First-principles data

Pd5AgZn4 (space group P4/mmm) was studied in MACE-MPA-0 (machine-learned potential), where its volume equals 14.9 Å³ per atom.

PbCo2Cl6 (space group C2/m) was studied in HSE06 hybrid DFT, where its maximum absolute local magnetic moment on Co (atomic-sphere integration) equals 2.60 μB.

Within DFT-LDA, VHfS2Se2 (space group C2/m, monoclinic) is found to have a net magnetic moment μ of 0.17 Bohr magnetons per atom.

Within r2SCAN+rVV10, C8H7NO2S (space group P2_1/c, monoclinic) is found to have a hull distance of 331 meV/atom, an energy of cohesion of 4.92 eV per atom and a volumetric mass density of 1.51 g/cm³.